Simulation summary

## Sc2NiGa (Fm-3m)
r2SCAN results
incompressibility: 101 GPa

## monoclinic Sr2Sb2O2Se3 (C2/m, No. 12), lithium replacing strontium
r²SCAN with HSE06 band edges results
remark: By its imaginary polar vibration the perfect crystal would distort at 0 K, and these numbers are for the undistorted form
charge-state transition level (0/−1) referenced to the VBM: 0.00 eV
charge-state transition level (0/−1) under the CBM: 1.16 eV

## trigonal gold cadmium arsenide (AuCdAs) (P3m1, No. 156)
r²SCAN+rVV10 results
cell volume per atom: 21.1 Å³/atom

## Sc3IrGaAl2Ge2 (Amm2)
r2SCAN results
number of electrons in occupied 3d states per Sc atom: 1.9
occupied Sc 3d band centre relative to EF: -2.52 eV
number of electrons in occupied 5d states per Ir atom: 8.1
occupied Ir 5d band centre relative to EF: -3.51 eV
number of electrons in occupied 4s states per Ga atom: 1.1
occupied Ga 4s band centre relative to EF: -7.66 eV

## tetragonal lanthanum titanium nitride (La4TiN5) (I4, No. 79)
r2SCAN results
EFG tensor eigenvalue Vzz for La: -11.7 ×10²¹ V/m²
asymmetry parameter η of the La EFG tensor: 0.55
magnitude of the La quadrupole coupling constant: 58.3 MHz
maximum lanthanum nuclear quadrupole resonance (NQR) frequency: 12.1 MHz
EFG tensor eigenvalue Vzz for Ti: 2.37 ×10²¹ V/m²
asymmetry parameter η of the Ti EFG tensor: 0.00

## monoclinic barium iron molybdenum oxide (BaFeMo2O8) (C2/m, No. 12)
r²SCAN+U results
number of electrons in occupied 5p states per Ba atom: 5.9
occupied Ba 5p band centre relative to the VBM: -12.54 eV
number of electrons in occupied 3d states per Fe atom: 6.1
occupied Fe 3d band centre relative to the VBM: -3.51 eV
number of electrons in occupied 4d states per Mo atom: 3.4
occupied Mo 4d band centre relative to the VBM: -5.76 eV

## orthorhombic lead zirconium titanium oxide (Pb5ZrTi4O15) (Cmm2, No. 35), aluminum replacing zirconium, at the defect's most favorable μ limit
r²SCAN with HSE06 band edges results
remark: further charges may be stable
formation energy (EF = Eg/2): 0.12 eV

## cubic scandium gallium carbide (Sc3GaC) (Pm-3m, No. 221)
r2SCAN results
Sc root mean square displacement (1D RMSD) at 0 K: 0.046 Å
Ga root mean square displacement (1D RMSD) at 0 K: 0.045 Å
C root mean square displacement (1D RMSD) at 0 K: 0.054 Å